Cs2AgGdBr6 in Fm-3m; r2SCAN+rVV10; net moment 7.0 μB/formula unit
LiCr2Ga3O8 in R3m; r2SCAN (remark: another spin order may be lower); total spin moment 6.01 μB/formula unit
Ba2CaMnO6 in C2/c; r2SCAN+U; total spin moment 5.0 μB per formula unit
TlMnZrF7 in Cmcm; r2SCAN (remark: other calculations of this phase find no net moment); net magnetic moment 5.0 μB/formula unit
Rb4Pb9 in I4mm; PBE; total magnetic moment 0.00 μB per formula unit
MnAu4 in I4/m; LDA (VWN); net moment per formula unit 4.08 μB
CrAsCl in P3m1; LDA (remark: not the ground state); net magnetic moment per f.u. 2.92 μ_B
Ti6InGa in P-6m2; r2SCAN; net magnetic moment 0.03 μB/formula unit